Computed values

r2SCAN + SOC run on CaZn3(CO3)4 (R32), n-type carriers finished: Seebeck coefficient at 900 K (doping 1e+18 per cm³) = -707 μV/K, Seebeck coefficient at 900 K (doping 1e+19 per cm³) = -509 μV/K, Seebeck coefficient at 900 K (doping 1e+20 per cm³) = -313 μV/K, Seebeck coefficient at 900 K (doping 1e+21 per cm³) = -134 μV/K
r2SCAN + SOC run on Ba4Nb2WO12 (R3m), n-type carriers finished: Seebeck coefficient at 900 K (doping 1e+18 per cm³) = -752 μV/K, Seebeck coefficient at 900 K (doping 1e+19 per cm³) = -554 μV/K, Seebeck coefficient at 900 K (doping 1e+20 per cm³) = -360 μV/K, Seebeck coefficient at 900 K (doping 1e+21 per cm³) = -190 μV/K
HSE06 + SOC run on Rb2GeSi3O9 (P63/m), p-type conduction finished: Seebeck coefficient at 900 K (doping 1e+18 per cm³) = 800 μV/K, Seebeck coefficient at 900 K (doping 1e+19 per cm³) = 602 μV/K, Seebeck coefficient at 900 K (doping 1e+20 per cm³) = 404 μV/K, Seebeck coefficient at 900 K (doping 1e+21 per cm³) = 206 μV/K
r2SCAN + SOC run on Ba2MgSi2O7 (C2/c), electrons finished: Seebeck coefficient at 900 K (doping 1e+18 per cm³) = -539 μV/K, Seebeck coefficient at 900 K (doping 1e+19 per cm³) = -342 μV/K, Seebeck coefficient at 900 K (doping 1e+20 per cm³) = -159 μV/K